First-principles data

## Sr3VO6 [Cmc21]
HSE06, on the structure from r2SCAN results
electronic permittivity: 5.08

## Ba1 F1 P1 Zn1 [P4/nmm], F_P
r2SCAN with HSE06 band edges results
remark: further charges may be stable
transition level above valence band (+2/0): 0.67 eV
transition level below conduction band (+2/0): 0.56 eV

## Ti2NbMoN4 [P-6m2]
PET-OMAD-S (machine-learned potential) results
formation energy: -1.37 eV per atom

## C₁₃H₁₇NO₃ [Cc]
r2SCAN+rVV10 results
field gradient Vzz (N): -6.88 ×10²¹ V/m²
field gradient's asymmetry (N): 0.50
quadrupole coupling size (N): 3.40 MHz
highest NQR line (N): 2.98 MHz

## K2NaCuCl5 [Cmc21]
r2SCAN+U+rVV10 results
energy above hull: 34 meV/atom
density: 2.57 g/cm³

## C₂₄H₂₆N₂O₁₄Zn₂ [P-1]
r2SCAN+rVV10 results
mean Bader basin volume (N): 13.6 Å³
mean Bader basin volume (H): 4.3 Å³
mean Bader basin volume (Zn): 10.8 Å³
mean Bader basin volume (C): 8.5 Å³
mean Bader basin volume (O): 16.8 Å³

## Ru1 Ta2 V1 [Fm-3m]
r2SCAN results
nearest neighbours (Ta–Ru): 2.73 Å
nearest neighbours (Ta–V): 2.73 Å

## B1 Fe5 Si2 [I4/mcm]
PBEsol results
volume: 10.0 Å³ per atom

## Rb3MgPa3S8 [R-3m]
r2SCAN+rVV10 results
plasma frequency: 0.81 eV
rms Fermi velocity: 1.19 ×10⁵ m/s
resistivity times mean free path: 95.3 ×10⁻¹⁶ Ω m²
lowest plasma frequency: 0.31 eV
highest plasma frequency: 0.97 eV
resistivity times mean free path along best axis: 66.9 ×10⁻¹⁶ Ω m²

## Ba1 La1 Pd2 Sn4 [Amm2]
r2SCAN results
absorption of a small sphere in water (400 to 700 nm): 19 μm²/μm³
absorption of a small sphere in water (700 to 1350 nm): 8.2 μm²/μm³

## C2 Hf4 Sb1 Sn1 [P-6m2]
r2SCAN results
field gradient Vzz (Sn): -29.1 ×10²¹ V/m²
field gradient's asymmetry (Sn): 0.00
field gradient Vzz (C): 0.09 ×10²¹ V/m²
field gradient's asymmetry (C): 0.00
field gradient Vzz (Sb): -15.9 ×10²¹ V/m²
field gradient's asymmetry (Sb): 0.00

## Br1 Cd1 H1 O1 [P6₃mc]
PBEsol results
remark: without LO-TO splitting
highest zone-center phonon: 3544 cm⁻¹

## Cd2 S2 Se1 Zn1 [Cm], Cd_Zn[0] (site 1 of 2), 24-atom host supercell, chemical potentials taken from the elemental phases
BEEF-vdW results
remark: doubtful: it includes the strain energy of another functional's geometry
formation energy: 0.45 eV

## Mg2 Mn3 O8 [P6₃mc]
r2SCAN+U shifted to the HSE06 gap results
refractive index at 589 nm (across c): 2.42
refractive index at 589 nm (along c): 2.17

## Mg2BrCl3 [R-3m], Sc on Mg's site, site 9e at 0.5 0 0
r2SCAN+rVV10 with HSE06 band edges results
emission width at 300 K (hole capture at charge 0): 0.51 eV

## Co9 Mn1 V2 [P4/mmm]
r2SCAN results
quadrupole coupling size (Mn): 5.64 MHz
highest NQR line (Mn): 1.69 MHz

## RhAl6Ge2 [P-62m]
PBEsol results
lowest optical phonon at the zone centre (negative if imaginary): 85.50 cm⁻¹
resistivity from phonons at 300 K (in the basal plane): 21.32 μΩ cm
resistivity from phonons at 300 K (along c): 8.295 μΩ cm
electron-phonon coupling constant λ: 0.324
electrons' mean free path at 300 K: 13.80 nm

## I1 K1 [Fm-3m], p-type conduction
HSE06 + spin-orbit coupling results
Seebeck coefficient at 300 K (doping 1e+18 per cm³): 607 μV/K
Seebeck coefficient at 300 K (doping 1e+19 per cm³): 409 μV/K
Seebeck coefficient at 300 K (doping 1e+20 per cm³): 219 μV/K
Seebeck coefficient at 300 K (doping 1e+21 per cm³): 74 μV/K

## Fe1 Mn2 O12 P3 [C2/c]
r2SCAN+U results
theoretical least direct gap: 0.90 eV

## F1 N1 Si1 [Pmn2₁], at a temperature of 300 K
r2SCAN+rVV10 results
median speed (heat carriers along the best direction): 4.9 km/s
median lifetime (heat carriers along the best direction): 4.6 ps

## Ge1 Hf2 Pt2 Sn1 [R3m]
r2SCAN results
remark: without LO-TO splitting
highest zone-center phonon: 190 cm⁻¹

## ordered Hg₀.₂₅Zn₀.₇₅S [P-43m]
r2SCAN + spin-orbit coupling results
undoped conductivity over relaxation time (900 K): 0.00018 ×10¹⁸ per Ω m s

## Ag5 Ca6 Cu1 [Cmmm]
r2SCAN results
mean Bader basin volume (Ca): 15.1 Å³
mean Bader basin volume (Cu): 31.4 Å³
mean Bader basin volume (Ag): 34.6 Å³

## Mg3 Ru1 Y10 [P6₃/mmc]
r2SCAN results
mean Bader basin volume (Y): 26.4 Å³
mean Bader basin volume (Mg): 31.1 Å³
mean Bader basin volume (Ru): 40.5 Å³

## ordered In₀.₈₇₅Al₀.₁₂₅P [F-43m], Fe_In, site 4a: 0 0 0
HSE06 results
transition level above valence band (0/-1): 0.79 eV
transition level below conduction band (0/-1): 0.91 eV

## TaVMo6 [P4/mmm]
r2SCAN results
electrons per atom (filled shells, Ta 5d): 3.9
band centre from the Fermi level (filled shells, Ta 5d): -2.51 eV
electrons per atom (filled shells, V 3d): 3.8
band centre from the Fermi level (filled shells, V 3d): -1.75 eV
electrons per atom (filled shells, Mo 4d): 5.2
band centre from the Fermi level (filled shells, Mo 4d): -2.57 eV

## Cs1 H5 N2 [Pnma]
r2SCAN results
highest phonon frequency: 3510 cm-1
mean phonon frequency: 1117 cm-1
Debye temperature of the mean phonon frequency: 2142 K
widest phonon gap: 1369 cm-1
zero point energy: 207.7 meV/atom
isochoric specific heat at 298 K: 0.636 J/(g K)

## Co1 Sn1 Y1 [Pnma]
r2SCAN + spin-orbit coupling results
orbital moments (spins along a, Co): 0.078 μB
orbital moments (spins along c, Co): 0.079 μB

## F6 Pt1 Rb2 [P-3m1]
r2SCAN results
electron density of states mass: 16 m_e
effective density of conduction states at 300 K: 1.6e+21 per cm³
distance to the next conduction band: 0.05 eV
hole mass: 11 m_e
hole density of states mass: 21 m_e
effective density of valence states at 300 K: 2.4e+21 per cm³

## amorphous In64Si20Zn16 oxide
r2SCAN results
remark: a learned potential made the glass
static dielectric constant: 13.721

## Ba1 N6 [P2₁/m], p-type conduction
r2SCAN + spin-orbit coupling results
remark: The holes are so heavy that they may hop rather than move in bands, which the calculation assumes
Seebeck coefficient at 600 K (doping 1e+18 per cm³): 794 μV/K
Seebeck coefficient at 600 K (doping 1e+19 per cm³): 596 μV/K
Seebeck coefficient at 600 K (doping 1e+20 per cm³): 399 μV/K
Seebeck coefficient at 600 K (doping 1e+21 per cm³): 212 μV/K

## ordered Ga₀.₂₅Al₀.₇₅N [Pmn2₁], C_N, 2a (0, 0.17, 0.39), allowed μi giving the lowest defect ΔHf
r2SCAN with HSE06 band edges results
formation energy with Fermi level at valence band top (charge 0): 3.49 eV
formation energy with Fermi level at valence band top (charge -1): 5.17 eV